Calculated properties

RuO2 (P42/mnm), O and Ru on each other's sites, charge: 0; r²SCAN; antisite pair formation energy (nearby sites) 7.78 eV
Ge2SeS (No. 26), S and Se on each other's sites, charge: 0; r2SCAN+rVV10; antisite pair formation energy (nearby sites) -0.02 eV